Calculated properties

CaInGa [P6₃mc, hexagonal]; r2SCAN; Re εr at 633 nm wavelength: 15; imaginary part of the dielectric constant at a wavelength of 633 nm: 64
CaZn4Ga3 [P4/mmm]; r2SCAN; Re εr at 633 nm wavelength: -0.52; imaginary part of the dielectric constant at a wavelength of 633 nm: 12
NiAuSe₂ [R-3m, rhombohedral]; r2SCAN; Re εr at 633 nm wavelength: 8.3; imaginary part of the dielectric constant at a wavelength of 633 nm: 9.4
CaScIn₂ [P4/mmm, tetragonal]; r2SCAN; Re εr at 633 nm wavelength: 2.1; imaginary part of the dielectric constant at a wavelength of 633 nm: 21
CaIr₄B₄ [P4₂/n, tetragonal]; r2SCAN; Re εr at 633 nm wavelength: 12; imaginary part of the dielectric constant at a wavelength of 633 nm: 15
BaPd5Sb2 [Immm]; r2SCAN; Re εr at 633 nm wavelength: -2.1; imaginary part of the dielectric constant at a wavelength of 633 nm: 14
ZrCo₄Rh [F-43m, cubic]; r2SCAN; Re εr at 633 nm wavelength: -4.4; imaginary part of the dielectric constant at a wavelength of 633 nm: 20
Zr₃Ta₃N [Fd-3m, cubic]; r2SCAN; Re εr at 633 nm wavelength: -1.7; imaginary part of the dielectric constant at a wavelength of 633 nm: 21
MgGa2Ge [P4/mmm]; r2SCAN; Re εr at 633 nm wavelength: -36; imaginary part of the dielectric constant at a wavelength of 633 nm: 22
TaAuZn [P4/nmm, tetragonal]; r2SCAN; Re εr at 633 nm wavelength: -11; imaginary part of the dielectric constant at a wavelength of 633 nm: 24
hexagonal TbH₃; r2SCAN; Re εr at 633 nm wavelength: 9.0; imaginary part of the dielectric constant at a wavelength of 633 nm: 0.46
CrMnRhGa [F-43m, cubic]; r2SCAN; Re εr at 633 nm wavelength: 4.9; imaginary part of the dielectric constant at a wavelength of 633 nm: 21
Sr2YPd3Sb4 [P-4m2]; r2SCAN+rVV10; Re εr at 633 nm wavelength: 5.9; imaginary part of the dielectric constant at a wavelength of 633 nm: 8.7
Co2ZrIn [Fm-3m]; r2SCAN; Re εr at 633 nm wavelength: 12; imaginary part of the dielectric constant at a wavelength of 633 nm: 18
BaCa2Cu2Ge2 [R-3m]; r2SCAN; Re εr at 633 nm wavelength: 13; imaginary part of the dielectric constant at a wavelength of 633 nm: 17
NiCu3 [I4/mmm]; r2SCAN; Re εr at 633 nm wavelength: -9.7; imaginary part of the dielectric constant at a wavelength of 633 nm: 20
K₂LiMnCl₆ [P-3m1, trigonal]; r2SCAN+U+rVV10; Re εr at 633 nm wavelength: 1.9; imaginary part of the dielectric constant at a wavelength of 633 nm: 0.53
Hf₃PdPt₁₂ [P4/mmm, tetragonal]; r2SCAN; Re εr at 633 nm wavelength: 4.1; imaginary part of the dielectric constant at a wavelength of 633 nm: 37
YPd₂Ge [Pnma, orthorhombic]; r2SCAN; Re εr at 633 nm wavelength: 1.8; imaginary part of the dielectric constant at a wavelength of 633 nm: 23
Y2In3Ga3 [Pmmm]; r2SCAN; Re εr at 633 nm wavelength: -14; imaginary part of the dielectric constant at a wavelength of 633 nm: 29
Ca₂Rh₃PtGe₄ [P-4m2, tetragonal]; r2SCAN; Re εr at 633 nm wavelength: -8.7; imaginary part of the dielectric constant at a wavelength of 633 nm: 10
K₂TeCl₅ [Cmcm, orthorhombic]; r2SCAN+rVV10; Re εr at 633 nm wavelength: 2.0; imaginary part of the dielectric constant at a wavelength of 633 nm: 0.11
Ba2MgZnBi4 [I-4m2]; r2SCAN+rVV10; Re εr at 633 nm wavelength: 9.7; imaginary part of the dielectric constant at a wavelength of 633 nm: 5.9
Y₅CSe₄ [I4/m, tetragonal]; r2SCAN; Re εr at 633 nm wavelength: 1.1; imaginary part of the dielectric constant at a wavelength of 633 nm: 2.5
CuNiCoS4 [Imma]; r2SCAN; Re εr at 633 nm wavelength: 8.7; imaginary part of the dielectric constant at a wavelength of 633 nm: 15
Sr₂Zn₁₅Ga₂ [R-3m, rhombohedral]; r2SCAN; Re εr at 633 nm wavelength: -15; imaginary part of the dielectric constant at a wavelength of 633 nm: 40
CaScSi₂ [Amm2, orthorhombic]; r2SCAN; Re εr at 633 nm wavelength: 8.3; imaginary part of the dielectric constant at a wavelength of 633 nm: 11
Mg₄Ga₅ [C2/m, monoclinic]; r2SCAN; Re εr at 633 nm wavelength: -23; imaginary part of the dielectric constant at a wavelength of 633 nm: 41
RhCuGa2 [Cmme]; r2SCAN; Re εr at 633 nm wavelength: 6.9; imaginary part of the dielectric constant at a wavelength of 633 nm: 28
Rh₂ZnGa₂ [P4/mbm, tetragonal]; r2SCAN; Re εr at 633 nm wavelength: 1.4; imaginary part of the dielectric constant at a wavelength of 633 nm: 14
Zr₂RhPd [Amm2, orthorhombic]; r2SCAN; Re εr at 633 nm wavelength: -1.4; imaginary part of the dielectric constant at a wavelength of 633 nm: 21
C15 ScAl₂ [Fd-3m, cubic]; r2SCAN; Re εr at 633 nm wavelength: -3.4; imaginary part of the dielectric constant at a wavelength of 633 nm: 41